Computed values

compound  symmetry  method  remark  conventional cell volume [Å³]  number of formula units Z  volume per atom [Å³]
BaVMnP$_{2}$  I$\bar{4}$m2  DFT-r2SCAN  doubtful: the cells may be in different spin or electronic states, so their differences needn't come from the stated change  205.7  2  20.57